Computed values

Sc12Fe6Al [Im-3] was studied in r2SCAN, where its nearest-neighbour spacing d(Fe–Fe) equals 2.15 Å, its nearest-neighbour bond length d(Sc–Fe) equals 2.55 Å and its nearest-neighbour bond length d(Sc–Al) equals 3.16 Å.
VNi2Pt8 [C2/m] was studied in r2SCAN, where its nearest-neighbour bond length d(Ni–Pt) equals 2.65 Å and its nearest-neighbour bond length d(V–Pt) equals 2.70 Å.
pyrochlore Y2Hf2O7 was studied in r2SCAN, where its nearest-neighbour bond length d(Hf–O) equals 2.07 Å and its nearest-neighbour bond length d(Y–O) equals 2.26 Å.
cubic ScMgAu2 [Fm-3m] was studied in r2SCAN, where its nearest-neighbour bond length d(Mg–Au) equals 2.88 Å and its nearest-neighbour bond length d(Sc–Au) equals 2.88 Å.
Within r2SCAN, orthorhombic Au3P [Pmmn] is found to have a nearest-neighbour bond length d(Au–P) of 2.52 Å.
rhombohedral Ir3AuBi8 [R-3] was studied in r²SCAN+rVV10, where its nearest-neighbour bond length d(Ir–Bi) equals 2.69 Å and its nearest-neighbour bond length d(Au–Bi) equals 2.92 Å.
Within r2SCAN, Y3MgRh2 [Ibam] is found to have a nearest-neighbour bond length d(Mg–Rh) of 2.63 Å and a nearest-neighbour bond length d(Y–Rh) of 2.81 Å.
Within r2SCAN, tetragonal Sc5Co2As [I4/mcm] is found to have a nearest-neighbour spacing d(Co–Co) of 2.25 Å, a nearest-neighbour bond length d(Sc–Co) of 2.67 Å and a nearest-neighbour bond length d(Sc–As) of 2.87 Å.
monoclinic Ba6IrS2Br3 [C2/m] was studied in r²SCAN+rVV10, where its nearest-neighbour bond length d(Ba–Ir) equals 2.98 Å, its nearest-neighbour bond length d(Ba–S) equals 3.14 Å and its nearest-neighbour bond length d(Ba–Br) equals 3.39 Å.
Within r2SCAN, cubic Ba2SrSbO6 [Fm-3m] is found to have a nearest-neighbour bond length d(Sb–O) of 1.97 Å, a nearest-neighbour bond length d(Sr–O) of 2.38 Å and a nearest-neighbour bond length d(Ba–O) of 3.08 Å.
Ca3Th2ZrN6 [C2/m] was studied in r2SCAN, where its nearest-neighbour bond length d(Zr–N) equals 2.24 Å, its nearest-neighbour bond length d(Th–N) equals 2.42 Å and its nearest-neighbour bond length d(Ca–N) equals 2.44 Å.
Within r2SCAN, orthorhombic Cr5Pt3 [Cmmm] is found to have a nearest-neighbour bond length d(Cr–Pt) of 2.66 Å.
Within r2SCAN, monoclinic RbOsO4F [C2/m] is found to have a nearest-neighbour bond length d(Os–O) of 1.71 Å, a nearest-neighbour bond length d(Os–F) of 2.12 Å and a nearest-neighbour bond length d(Rb–F) of 2.68 Å.
C16H17N [P21] was studied in r²SCAN+rVV10, where its nearest-neighbour bond length d(C–H) equals 1.08 Å, its nearest-neighbour spacing d(C–C) equals 1.39 Å and its nearest-neighbour bond length d(C–N) equals 1.45 Å.
orthorhombic Ti2Zn3In3 [Pmmm] was studied in r2SCAN, where its nearest-neighbour bond length d(Zn–In) equals 2.83 Å, its nearest-neighbour spacing d(Zn–Zn) equals 2.83 Å, its nearest-neighbour bond length d(Ti–In) equals 2.88 Å and its nearest-neighbour spacing d(In–In) equals 2.93 Å.
Within r2SCAN, orthorhombic TaRh3Zn2 [Cmmm] is found to have a nearest-neighbour bond length d(Ta–Rh) of 2.59 Å and a nearest-neighbour bond length d(Rh–Zn) of 2.60 Å.